Simulation summary

Calculations on SrCu₂O₃ [Cmmm] (temperature: 300) with Boltzmann equation in the hybrid HSE06 yield a mode-averaged relative phonon linewidth ⟨Γ/ω⟩ (HSE06 + BTE, 300 K) of 2.44 % and a κC/(κP + κC) at 300 K (phonon BTE, HSE06) of 4.42 %.
With Boltzmann equation in the hybrid HSE06+D3, we obtain for CrSiSe₃ [R-3] (temperature: 300) a mode-averaged relative phonon linewidth ⟨Γ/ω⟩ (HSE06 + BTE, 300 K) of 0.50 % and a κC/(κP + κC) at 300 K (phonon BTE, HSE06) of 1.00 %.